With DFT-r2SCAN, we obtain for rhombohedral Pt3Cu2 (R-3m, no. 166) a unit cell volume (hexagonal axes, 15 atoms) of 209.4 Å³.